Task: estimate the r2SCAN result for the chalcopyrite As2BeSn (110) surface (As termination above BeSn).
Answer: onset of empty surface states below the bulk CB edge 0.42 eV and mean in-plane tensile surface stress 0.5 N/m

Task: estimate the r2SCAN+U result for the AlFeO5P (100) surface (P2_1/c, no. 14) (Fe termination above O).
Answer: onset of empty surface states below the bulk CB edge 0.21 eV and mean in-plane tensile surface stress 0.5 N/m